## CrO$_{6}$PuSr$_{2}$ [P-1, #2]
r2SCAN+U results
Cr 3d orbital occupancy per atom: 4.1
chromium 3d band centre (filled states only, valence band top at zero): -2.22 eV
Pu 6d orbital occupancy per atom: 1.7
plutonium 6d band centre (filled states only, valence band top at zero): -3.83 eV
Pu 5f orbital occupancy per atom: 4.7
plutonium 5f band centre (filled states only, valence band top at zero): -2.04 eV

## GaIr$_{5}$Sc$_{2}$Si$_{2}$ [P4/mbm, #127]
r2SCAN results
density of states at the Fermi level: 0.28 per eV per atom

## C$_{14}$H$_{18}$N$_{2}$O$_{3}$S [P-1, #2]
HSE06 results
calculated minimum vertical gap between the valence and conduction bands: 3.61 eV
calculated band gap with SOC: 3.60 eV

## Au$_{7}$Ga$_{4}$La$_{3}$ [C2/m, #12]
r2SCAN results
plasma energy: 3.34 eV
root mean square (RMS) electron velocity on the Fermi surface: 3.94 ×10⁵ m/s
ρ$_{0λ}$ product: 19.3 ×10⁻¹⁶ Ω m²
minimum plasma frequency: 2.71 eV
max. plasma freq.: 4.03 eV
product of bulk resistivity and mean free path (ρ$_{0λ}$) along the optimal axis: 13.8 ×10⁻¹⁶ Ω m²

## KScSe4 [P4/nbm]
r2SCAN+rVV10 results
absolute value of the nuclear quadrupole coupling constant of scandium: 6.37 MHz
Sc NQR frequency ν$_{NQR}$ (highest line): 1.36 MHz
EFG V$_{zz}$ (Se): 52.2 ×10²¹ V/m²
electric field gradient asymmetry η at the selenium nucleus: 0.19

## AsS$_{6}$Sb$_{3}$ [Cmc2$_{1}$, #36]
r2SCAN+rVV10 and r2SCAN results
dominant Raman mode frequency: 54 cm⁻¹
percentage contribution of the strongest mode to the total integrated Raman intensity: 14
Raman scattering efficiency S of the strongest mode: 7200 ×10⁻⁹ per cm per sr
total Raman scattering efficiency: 50000 ×10⁻⁹ per cm per sr
orientationally averaged clamped-ion permittivity: 8.30

## AgRbTe$_{3}$Th [Cmcm, #63]
r2SCAN+rVV10 results
EFG V$_{zz}$ (Rb): -0.28 ×10²¹ V/m²
electric field gradient asymmetry η at the rubidium nucleus: 0.80
absolute value of the nuclear quadrupole coupling constant of rubidium: 0.917 MHz
Rb NQR frequency ν$_{NQR}$ (highest line): 0.506 MHz
EFG V$_{zz}$ (Ag): -1.42 ×10²¹ V/m²
electric field gradient asymmetry η at the silver nucleus: 0.12

## Mn$_{3}$Rb$_{2}$Se$_{4}$ [Ibam, #72]
r2SCAN+rVV10 shifted to the HSE06 gap results
direct-transition absorption onset at α = 1 × 10⁴ cm⁻¹: 3.42 eV
calculated optical absorption onset relative to E$_{g}$: 0.13 eV
direct-transition absorption onset at α = 10 × 10⁴ cm⁻¹: 3.81 eV
α at 589 nm (direct transitions only): 0.00 per μm
η$_{max}$ of an ideal 0.5 μm thick solar cell (direct transitions only): 1.6 %

## Nb$_{2}$V [I4/mmm, #139]
PBEsol results
DOS within ~0.2 eV of E$_{F}$: 1.553 states/eV per atom
Fermi-surface average of v$_{F}$: 3.981 10⁵ m/s
Drude plasma energy ħω_p averaged over directions: 7.384 eV
basal-plane Drude plasma energy ħω_p: 7.733 eV
c-axis Drude plasma frequency: 6.630 eV
⟨ρλ⟩ (orientational average): 4.588 10⁻¹⁶ Ω m²

## DyGeIr [Pnma, #62]
PBEsol with the coupling to phonons results
electronic heat capacity coefficient γ$_{el}$: 3.23 mJ/(mol K²)

## Ba$_{3}$CrHf$_{2}$O$_{9}$ [C2/m, #12]
r2SCAN+U results
Ba-projected mean phonon frequency: 113 cm⁻¹
Cr-projected mean phonon frequency: 305 cm⁻¹
Hf-projected mean phonon frequency: 164 cm⁻¹
O-projected mean phonon frequency: 389 cm⁻¹

## K$_{4}$S$_{8}$U$_{3}$Y [R-3m, #166]
r2SCAN+rVV10 results
calculated band gap with SOC: 0.00 eV